DFT results

r2SCAN with HSE06 band edges predicts that Rh₂Si/GaSb(001) (remark: this method failed a lab check: a barrier's change between two contacts on one III–V crystal; this method failed a lab check: a barrier's change between two nitrides or other such compounds on Si or Ge) has an electron Schottky barrier of 0.529 eV and a hole Schottky barrier of 0.00863 eV.
r2SCAN with HSE06 band edges gives ScB₂/SiGe(110) (remark: this method failed its lab check) an electron Schottky barrier of 0.64 eV and a hole Schottky barrier of 0.39 eV.
r2SCAN+rVV10 with HSE06 band edges predicts that an orthorhombic Zr₂Se(010) contact to trigonal CaZn₂As₂(0001) (remark: this method failed a lab check: a barrier's change between two metals on one substrate) has an electron Schottky barrier of 0.512 eV and a hole Schottky barrier of 0.701 eV.
r2SCAN with HSE06 band edges gives PtAl₂/β-Ga₂O₃(100) (remark: this method failed its lab check) an electron Schottky barrier of 0.05 eV and a hole Schottky barrier of 4.13 eV.
r2SCAN with HSE06 band edges predicts that La₅Si₃/Si(001), with C segregation (remark: this method failed its lab check) has an electron Schottky barrier of 0.22 eV and a hole Schottky barrier of 0.90 eV.
r2SCAN with HSE06 band edges predicts that HfGe/Ge(110) has an electron Schottky barrier of 0.64 eV and a hole Schottky barrier of 0.02 eV.
r2SCAN+rVV10 with HSE06 band edges gives In(101) deposited on polar orthorhombic hafnia-type HfO₂(100) an electron Schottky barrier of 1.55 eV.
r2SCAN+rVV10 with HSE06 band edges gives a cubic Ir(111) contact to trigonal CaI₂(0001) (remark: this method failed a lab check: a barrier's change between two metals on one substrate) an electron Schottky barrier of 2.14 eV and a hole Schottky barrier of 2.13 eV.
r2SCAN+rVV10 with HSE06 band edges predicts that Cu₃Au(111) deposited on ThO₂(111) has an electron Schottky barrier of 2.74 eV.
r2SCAN with HSE06 band edges predicts that TaPt₂/GaN(10-10) (remark: this method failed its lab check) has an electron Schottky barrier of 1.09 eV and a hole Schottky barrier of 2.07 eV.
r2SCAN with HSE06 band edges gives Ta₂Co/AlGaAs₂(001) (remark: this method failed its lab check) an electron Schottky barrier of 1.00 eV and a hole Schottky barrier of 0.74 eV.
r2SCAN+rVV10 with HSE06 band edges predicts that an orthorhombic ZrSi₂(010) contact to orthorhombic InS(100) (remark: this method failed a lab check: a barrier's change between two metals on one substrate) has an electron Schottky barrier of 0.0621 eV and a hole Schottky barrier of 1.83 eV.